Ti8C3ON4 (space group R-3m) by r²SCAN => Vzz at the C nucleus -0.17 ×10²¹ V/m², EFG asymmetry parameter η at the C site 0.52, Vzz at the O nucleus 0.46 ×10²¹ V/m², EFG asymmetry parameter η at the O site 0.00, O quadrupolar coupling constant CQ (absolute value) 0.285 MHz, highest zero-field quadrupole resonance frequency of the O nuclei 0.086 MHz
FeAlW2O8 (space group P-1) by r2SCAN+U => Vzz at the Fe nucleus -2.96 ×10²¹ V/m², EFG asymmetry parameter η at the Fe site 0.79, Vzz at the Al nucleus 1.21 ×10²¹ V/m², EFG asymmetry parameter η at the Al site 0.25, Al quadrupolar coupling constant CQ (absolute value) 4.30 MHz, highest zero-field quadrupole resonance frequency of the Al nuclei 1.27 MHz
Zr3RuRh2 (space group P4/mmm) by r²SCAN => Vzz at the Ru nucleus 1.29 ×10²¹ V/m², EFG asymmetry parameter η at the Ru site 0.00, Ru quadrupolar coupling constant CQ (absolute value) 14.4 MHz, highest zero-field quadrupole resonance frequency of the Ru nuclei 4.32 MHz, Vzz at the Rh nucleus -0.68 ×10²¹ V/m², EFG asymmetry parameter η at the Rh site 0.00
(ClO2)SbF6 (space group P2/c) by r2SCAN+rVV10 => Vzz at the Sb nucleus -2.83 ×10²¹ V/m², EFG asymmetry parameter η at the Sb site 0.01, Sb quadrupolar coupling constant CQ (absolute value) 37.2 MHz, highest zero-field quadrupole resonance frequency of the Sb nuclei 11.2 MHz, Vzz at the Cl nucleus -19.3 ×10²¹ V/m², EFG asymmetry parameter η at the Cl site 0.21
Sc6Sb3TeSe2 (space group C2/m) by r²SCAN => Vzz at the Te nucleus -3.30 ×10²¹ V/m², EFG asymmetry parameter η at the Te site 0.05, Vzz at the Se nucleus -1.60 ×10²¹ V/m², EFG asymmetry parameter η at the Se site 0.30
TaCoZn2 (space group P4mm) by r²SCAN => Vzz at the Ta nucleus 11.3 ×10²¹ V/m², EFG asymmetry parameter η at the Ta site 0.00, Ta quadrupolar coupling constant CQ (absolute value) 866 MHz, highest zero-field quadrupole resonance frequency of the Ta nuclei 186 MHz, Vzz at the Co nucleus -0.47 ×10²¹ V/m², EFG asymmetry parameter η at the Co site 0.00
FrGdZnSe3 (space group Cmcm) by r2SCAN+rVV10 => Vzz at the Zn nucleus -3.94 ×10²¹ V/m², EFG asymmetry parameter η at the Zn site 0.14, Zn quadrupolar coupling constant CQ (absolute value) 11.6 MHz, highest zero-field quadrupole resonance frequency of the Zn nuclei 3.48 MHz
Fe2CoSnC (space group Cmmm) by r²SCAN => Vzz at the Sn nucleus 5.13 ×10²¹ V/m², EFG asymmetry parameter η at the Sn site 0.45, Vzz at the C nucleus 0.31 ×10²¹ V/m², EFG asymmetry parameter η at the C site 0.43
AcNiZn (space group P-6m2) by r²SCAN => Vzz at the Zn nucleus 7.46 ×10²¹ V/m², EFG asymmetry parameter η at the Zn site 0.00, Zn quadrupolar coupling constant CQ (absolute value) 22.0 MHz, highest zero-field quadrupole resonance frequency of the Zn nuclei 6.60 MHz
Sc2MgGaC (space group P4/mmm) by r²SCAN => Vzz at the Sc nucleus -11.7 ×10²¹ V/m², EFG asymmetry parameter η at the Sc site 0.06, Sc quadrupolar coupling constant CQ (absolute value) 62.2 MHz, highest zero-field quadrupole resonance frequency of the Sc nuclei 13.3 MHz, Vzz at the Mg nucleus -3.91 ×10²¹ V/m², EFG asymmetry parameter η at the Mg site 0.00
CsNbSBr4 (space group C2) by r2SCAN+rVV10 => Vzz at the Cs nucleus 1.28 ×10²¹ V/m², EFG asymmetry parameter η at the Cs site 0.09, Cs quadrupolar coupling constant CQ (absolute value) 0.106 MHz, highest zero-field quadrupole resonance frequency of the Cs nuclei 0.023 MHz, Vzz at the Nb nucleus -3.05 ×10²¹ V/m², EFG asymmetry parameter η at the Nb site 0.82
Y8RuAg2 (space group C2/m) by r²SCAN => Vzz at the Ru nucleus -6.88 ×10²¹ V/m², EFG asymmetry parameter η at the Ru site 0.30, Ru quadrupolar coupling constant CQ (absolute value) 76.5 MHz, highest zero-field quadrupole resonance frequency of the Ru nuclei 22.6 MHz, Vzz at the Ag nucleus -8.65 ×10²¹ V/m², EFG asymmetry parameter η at the Ag site 0.36
Zr2RuZn (space group P4/mmm) by r²SCAN => Vzz at the Zr nucleus -0.95 ×10²¹ V/m², EFG asymmetry parameter η at the Zr site 0.00, Zr quadrupolar coupling constant CQ (absolute value) 4.04 MHz, highest zero-field quadrupole resonance frequency of the Zr nuclei 1.21 MHz, Vzz at the Ru nucleus -1.57 ×10²¹ V/m², EFG asymmetry parameter η at the Ru site 0.00
Ca2Rh2O7 (space group Fd-3m) by r²SCAN => Vzz at the Ca nucleus -7.46 ×10²¹ V/m², EFG asymmetry parameter η at the Ca site 0.00, Ca quadrupolar coupling constant CQ (absolute value) 7.36 MHz, highest zero-field quadrupole resonance frequency of the Ca nuclei 1.58 MHz, Vzz at the Rh nucleus -4.09 ×10²¹ V/m², EFG asymmetry parameter η at the Rh site 0.00
Pd6Cu3In (space group P2_1/m) by r²SCAN => Vzz at the In nucleus 0.99 ×10²¹ V/m², EFG asymmetry parameter η at the In site 0.15, In quadrupolar coupling constant CQ (absolute value) 18.4 MHz, highest zero-field quadrupole resonance frequency of the In nuclei 3.07 MHz
K2LiIrF6 (space group Fm-3m) by r²SCAN => Vzz at the K nucleus 0.00 ×10²¹ V/m², Vzz at the Li nucleus 0.00 ×10²¹ V/m², Vzz at the Ir nucleus 0.00 ×10²¹ V/m², Vzz at the F nucleus 15.5 ×10²¹ V/m², EFG asymmetry parameter η at the F site 0.00